| formula | symmetry | theory | ⟨q$_{Bader}$⟩(Sc) [e] | ⟨q$_{Bader}$⟩(Ir) [e] | ⟨q$_{Bader}$⟩(Zn) [e] | ⟨q$_{Bader}$⟩(Ga) [e] |
|---|---|---|---|---|---|---|
| ScIrZnGa | F-43m | r²SCAN | 1.52 | -1.62 | 0.08 | 0.02 |